Simulation summary

According to DFT (PBEsol), cubic Sn2Rh (Fm-3m) has a volume of the unit cell (12 atoms) of 252.0 Å³ and a volume per atom of 21.00 Å³. At the DFT (PBEsol) level, fluorite HfH2 (Fm-3m) shows a unit cell volume of 103.0 Å³ and a number of formula units Z of 4. At the MACE-MPA-0 (machine-learned potential) level, trigonal Ti2N2Se (P-3m1) shows a cell volume (Z = 1) of 64.70 Å³. At the PET-OMAD-S (machine-learned potential) level, trigonal GaBAs2 (P3m1) shows a unit cell volume of 143.2 Å³ and a number of formula units Z of 2. According to hybrid DFT (HSE06), Ca2O2Br3 (C2/m) has a volume of the conventional unit cell of 371.0 Å³, a number of formula units Z of 2 and a volume per atom of 26.50 Å³. At the DFT (r2SCAN) level, tetragonal CoSr2TeSe5 (I-4m2) shows a unit cell volume of 470.5 Å³ and a number of formula units Z of 2. According to DFT (r2SCAN), alpha-Fe2O3 (R-3c) has a unit cell volume (hexagonal axes) of 298.8 Å³ and a number of atoms in the cell of 30. According to HSE03, monoclinic GaIn3NP2As (Pm) has a cell volume (Z = 1) of 176.1 Å³. According to hybrid DFT (HSE06), Cu2ZnGeTeS3 (Cm) has a conventional cell volume of 333.1 Å³ and a number of formula units Z of 2. According to PET-OMAD-S (machine-learned potential), rhombohedral NiRhSi4 (R-3m) has a unit cell volume (hexagonal axes) of 251.6 Å³ and a number of formula units Z of 3. At the DFT (r2SCAN) level, rhombohedral U3MnLi3S8 (R-3m) shows a unit cell volume (hexagonal axes, Z = 3) of 975.6 Å³. At the DFT (PBE) level, wurtzite BeO (P63mc) shows a conventional cell volume of 27.91 Å³ and a number of atoms in the cell of 4. At the SevenNet-0 (machine-learned potential) level, monoclinic Cr2Cu2Ba2Te5S (Pm) shows a unit cell volume of 330.1 Å³, a number of formula units Z of 1 and a volume per atom of 27.51 Å³. According to DFT (PBEsol), tetragonal PbSbO2Br (I4mm) has a cell volume V of 190.7 Å³, a number of atoms in the cell of 10 and a volume per atom of 19.07 Å³. At the PET-OMat-S (machine-learned potential) level, GeSb (Fm-3m) shows a unit cell volume of 198.1 Å³ and a number of formula units Z of 4. According to r2SCAN+D3(BJ), tetragonal InAgGeSe4 (I-4) has a cell volume V (Z = 2) of 363.8 Å³. At the DFT (r2SCAN) level, cubic ZrSe2 (Fm-3m) shows a volume of the unit cell of 285.4 Å³ and a number of formula units Z of 4. According to CHGNet 0.3.0 (machine-learned potential), IrCu2 (P-3m1) has a unit cell volume (Z = 1) of 39.42 Å³. According to DFT (LDA), tetragonal Zn2RuHf3 (P4/mmm) has a volume of the unit cell of 99.15 Å³ and a number of atoms in the cell of 6. According to r2SCAN+rVV10, Sr2NiTiO6 (Fm-3m) has a cell volume of 441.6 Å³ and a number of formula units Z of 4. According to PET-MAD-S 1.6+D3(BJ) (machine-learned potential), CsHS (P21/m) has a volume of the conventional unit cell (6 atoms) of 176.6 Å³. At the r2SCAN+D3(BJ)+SOC level, MoAlSb (I4mm) shows a unit-cell volume of 100.5 Å³ and a number of formula units Z of 2. At the r2SCAN+U level, monoclinic MnYSr2O5 (P21/m) shows a cell volume V of 253.8 Å³ and a number of atoms in the cell of 18. At the DFT (r2SCAN) level, Tl2NpTa3O12 (R-3m) shows a cell volume (hexagonal axes, 54 atoms) of 886.7 Å³.